{"compound": "Sr2BN2H", "space_group": "R-3m", "method": "DFT (LDA)", "unit cell volume (hexagonal axes, Z = 3) [Å³]": 317.6}
{"compound": "Ac4CuAg3O4SeS3", "space_group": "Cm", "method": "MACE-MPA-0 (machine-learned potential)", "unit cell volume [Å³]": 650.3, "number of atoms in the cell": 32}
{"compound": "AgMgInSe3", "space_group": "C222_1", "method": "r2SCAN+rVV10", "unit cell volume (Z = 4) [Å³]": 648.5}
{"compound": "MoN", "space_group": "Cmc2_1", "method": "DFT-r2SCAN", "unit cell volume [Å³]": 322.2, "number of formula units Z": 16}
{"compound": "MoAg", "space_group": "Cmmm", "method": "TPSS", "unit cell volume (4 atoms) [Å³]": 64.16}
{"compound": "Ni8Ga4N", "space_group": "P4/mmm", "method": "DFT-r2SCAN", "unit cell volume [Å³]": 144.8, "number of atoms in the cell": 13, "volume per atom [Å³]": 11.14}
{"compound": "ordered PbHf0.5Ti0.5O3", "space_group": "P4/mmm", "method": "WC", "unit cell volume [Å³]": 131.2, "number of atoms in the cell": 10}
{"compound": "YGaN2", "space_group": "P3m1", "method": "PET-OMat-S (machine-learned potential)", "unit cell volume (Z = 1) [Å³]": 60.64}